Formula	Space group	Functional	Remark	Result
GeP2Se6	R3	r²SCAN and r²SCAN+rVV10	signs depend on the cell's orientation	ionic contribution to the Pockels coefficient r33 0.90 pm/V; ionic contribution to the Pockels coefficient r11 -0.04 pm/V; ionic contribution to the Pockels coefficient r22 -0.29 pm/V; ionic contribution to the Pockels coefficient r13 0.11 pm/V; ionic contribution to the Pockels coefficient r51 0.23 pm/V; ionic contribution to the Pockels coefficient r41 -0.01 pm/V
ZnBaOTe	P63mc	r²SCAN and r²SCAN+rVV10	signs depend on the cell's orientation	ionic contribution to the Pockels coefficient r33 1.64 pm/V; ionic contribution to the Pockels coefficient r51 0.49 pm/V; ionic contribution to the Pockels coefficient r13 0.25 pm/V
tetragonal SnF2	-	DFT-r2SCAN	signs depend on the cell's orientation	ionic contribution to the Pockels coefficient r41 0.82 pm/V
AsPO5	P212121	DFT-r2SCAN	signs depend on the cell's orientation	ionic contribution to the Pockels coefficient r63 -0.26 pm/V; ionic contribution to the Pockels coefficient r52 0.34 pm/V; ionic contribution to the Pockels coefficient r41 0.21 pm/V
N-phase NbNaO3	-	DFT-r2SCAN	signs depend on the cell's orientation	ionic contribution to the Pockels coefficient r33 30.4 pm/V; ionic contribution to the Pockels coefficient r51 25.1 pm/V; ionic contribution to the Pockels coefficient r13 14.4 pm/V; ionic contribution to the Pockels coefficient r22 9.91 pm/V
MoO3	Pc	r²SCAN and r²SCAN+rVV10	signs depend on the cell's orientation	ionic contribution to the Pockels coefficient r42 29.0 pm/V; ionic contribution to the Pockels coefficient r62 -27.1 pm/V; ionic contribution to the Pockels coefficient r33 20.0 pm/V; ionic contribution to the Pockels coefficient r53 -16.1 pm/V; ionic contribution to the Pockels coefficient r23 15.7 pm/V; ionic contribution to the Pockels coefficient r13 7.54 pm/V
ordered ZnTe0.5Se0.5	Cm	r²SCAN and r²SCAN+rVV10	signs depend on the cell's orientation	ionic contribution to the Pockels coefficient r11 -0.09 pm/V; ionic contribution to the Pockels coefficient r23 0.18 pm/V; ionic contribution to the Pockels coefficient r42 0.15 pm/V; ionic contribution to the Pockels coefficient r53 0.10 pm/V; ionic contribution to the Pockels coefficient r31 0.09 pm/V; ionic contribution to the Pockels coefficient r33 0.01 pm/V